DFT results

ilmenite sodium metaantimonate (R-3); DFT-PBEsol; unit cell volume (hexagonal axes, 30 atoms): 394.9 Å³
Co3Ni2 (P4/mmm); BEEF-vdW; unit cell volume (10 atoms): 110.2 Å³
W3MoS4Se4 (P-6m2); GFN1-xTB (tight binding); unit cell volume: 215.5 Å³; number of formula units Z: 1; volume per atom: 17.96 Å³
Sr3Ga2As4 (C2/c); r2SCANh; unit cell volume (36 atoms): 971.3 Å³
Ta4Nb3W (Pmna); DFT (r2SCAN); unit cell volume (16 atoms): 283.0 Å³; volume per atom: 17.69 Å³
Li3TcO5 (C2/m); r2SCAN+rVV10; unit cell volume: 391.3 Å³; number of atoms in the cell: 36
fluorite-type radium difluoride; r2SCAN+SOC; unit cell volume (12 atoms): 260.4 Å³
HfSnO4 (P2/c); DFT (r2SCAN); unit cell volume: 144.6 Å³; number of formula units Z: 2; volume per atom: 12.05 Å³
BiMgVO5 (P2_1/c); r2SCAN+U; unit cell volume (32 atoms): 445.4 Å³
CoRh2Zn (P4/mmm); MACE-MPA-0 (machine-learned potential); unit cell volume (4 atoms): 53.68 Å³
GeSi4C (Imm2); GFN1-xTB (tight binding); unit cell volume (Z = 2): 222.5 Å³; volume per atom: 18.54 Å³
Sr3Ir2Ge4 (C2/m); DFT (r2SCAN); unit cell volume (18 atoms): 440.1 Å³
Li2TlCl3 (Immm); vdW-DF-C09; unit cell volume (12 atoms): 266.5 Å³
L21 HfNi2Ga; SevenNet-l3i5 (machine-learned potential); unit cell volume (Z = 4): 224.2 Å³; volume per atom: 14.01 Å³
ordered ZnS0.5Se0.5 (I-42d); TM; unit cell volume: 333.5 Å³; number of atoms in the cell: 16; volume per atom: 20.84 Å³
MoCo2B4 (Immm); DFT-PBE; unit cell volume (14 atoms): 115.2 Å³
MoRhCu (Imm2); DFT-PBEsol; unit cell volume: 80.22 Å³; number of atoms in the cell: 6
Co2Si-type dinickel germanide; PET-OMat-S (machine-learned potential); unit cell volume (Z = 4): 142.8 Å³
CaMg5Bi3 (P-3m1); DFT (r2SCAN); unit cell volume (Z = 2): 517.7 Å³
TiGeF6 (P1); DFT (r2SCAN); unit cell volume (16 atoms): 231.8 Å³; volume per atom: 14.49 Å³
RhCu6Au2 (P6/mmm); DFT (r2SCAN); unit cell volume (9 atoms): 119.2 Å³; volume per atom: 13.25 Å³
Sn3SiO8 (C2/m); DFT-PBEsol; unit cell volume (24 atoms): 264.0 Å³; volume per atom: 11.00 Å³
YZrRh2 (Fm-3m); DFT (r2SCAN); unit cell volume (16 atoms): 299.5 Å³; volume per atom: 18.72 Å³
LuIrSi (Pnma); DFT (r2SCAN); unit cell volume: 204.0 Å³; number of atoms in the cell: 12
wurtzite-stannite copper cadmium germanium sulfide (Pmn2_1); HSE06+D3; unit cell volume: 308.6 Å³; number of atoms in the cell: 16
sodium indate (R-3m); rev-vdW-DF2; unit cell volume (hexagonal axes, Z = 3): 151.1 Å³
lanthanum orthotantalate (P-4m2); DFT (r2SCAN); unit cell volume: 75.23 Å³; number of atoms in the cell: 6
CsScSnSe4 (Pm); r2SCAN+rVV10; unit cell volume (Z = 1): 226.9 Å³; volume per atom: 32.41 Å³
MgHg2 (P6222); DFT (r2SCAN); unit cell volume: 197.5 Å³; number of formula units Z: 3
Co2AsP (Pmn21); DFT (r2SCAN); unit cell volume: 97.92 Å³; number of formula units Z: 2; volume per atom: 12.24 Å³
InAl2PAs2 (I-4m2); PET-OMAD-S (machine-learned potential); unit cell volume: 283.5 Å³; number of formula units Z: 2; volume per atom: 23.62 Å³
LaZnAl2Si (I4mm); PET-OMAD-S (machine-learned potential); unit cell volume: 187.3 Å³; number of formula units Z: 2